Calculated properties

[r2SCAN meta-GGA] YMgPd5As2 (P4/mmm): rigidity modulus = 34.5 GPa, modulus of elasticity = 95.1 GPa, Poisson coefficient = 0.38, crystallographic density Dx = 8.67 g/cm^3, bulk modulus under hydrostatic loading = 128 GPa, universal anisotropy factor AU = 0.75
[r2SCAN with HSE06 band edges] In2TeO6 (P321), antimony replacing tellurium (Sb(Te)), Wyck. 1a, frac. coords. 0 0 0 (remark: further charges may be stable): (-/0) defect level above the top of the valence band = 1.10 eV, (-/0) defect level below the bottom of the conduction band = 1.99 eV
[Meep, on r2SCAN+U with the gap of HSE06] CuPd3O4 (Pnnm): wire-grid polarizer extinction ratio at 365 nm = 20.9 dB, pass-axis transmittance of the wire grid at 365 nm = 70 %
[r2SCAN+rVV10] C14H14N2O (P-1): bulk modulus B = 12 GPa
[r2SCAN meta-GGA] ErGa (Cmcm): magnetic moment at the erbium sites with 4f moments omitted = 0.08 μB
[r2SCAN meta-GGA] HfRuIrZn (F-43m): real dielectric function ε1(633 nm) = -0.27, imaginary part of the relative permittivity at 633 nm = 23
[DFT-LDA] AlN (F-43m), -0.5% [111] uniaxial strain: strain energy per atom = 0.346 meV/atom, uniaxial normal stress (compression negative) = -2.192 GPa
[r2SCAN + spin-orbit coupling] SrPdGeO5 (C2/c): spin splitting of the valence band = 0.00 meV, coefficient α of the SOC-induced valence-band spin splitting = 0.00 eV Å, spin-orbit-induced spin splitting in the conduction band = 0.00 meV, spin-splitting parameter α of the conduction band = 0.00 eV Å
[r2SCAN+rVV10] LuSCl (Pmmn): EFG tensor eigenvalue Vzz for Lu = -4.03 ×10²¹ V/m², Lu quadrupolar asymmetry parameter ηQ = 0.23, magnitude of the Lu quadrupole coupling constant = 340 MHz, highest-frequency Lu NQR line = 72.4 MHz, EFG tensor eigenvalue Vzz for S = 1.14 ×10²¹ V/m², S quadrupolar asymmetry parameter ηQ = 0.59
[r2SCAN+U] Fe3O2F4 (P1): Js = 0.11 T
[r2SCAN+U+rVV10 shifted to the HSE06 gap] K2BeMnCl6 (R32): refractive index n (λ → ∞) = 1.55, high-frequency dielectric constant = 2.41, refractive index n (λ = 589 nm) = 1.57, long-wavelength birefringence = 0.069, optical birefringence at 589 nm = 0.074, Vd = 46
[HSE06 hybrid DFT] SrZr0.375Hf0.625O3 (Pnma), configurationally random alloy: calculated band gap including spin-orbit coupling = 5.67 eV, calculated smallest direct band-gap energy Eg,dir = 5.72 eV
[r2SCAN meta-GGA] Ba2Pd2Ag (C2/c): partial DOS of Ba 5d states at EF per eV and Ba atom = 0.46, partial DOS of Pd 4d states at EF per eV and Pd atom = 0.11, partial DOS of Ag 4d states at EF per eV and Ag atom = 0.031
[r2SCAN+rVV10] NdSiS3 (P21/c) (remark: 4f moments left out): magnetic moment = 0.00 μB/atom
[HSE06 hybrid DFT] Zr2ZnGa3 (R-3m) (remark: doubtful: it includes the strain energy of another functional's geometry): enthalpy of formation = -0.56 eV per atom
[r2SCAN meta-GGA] Hf2Mn2In (Cmmm): ρλ along the worst axis = 53.3 ×10⁻¹⁶ Ω m²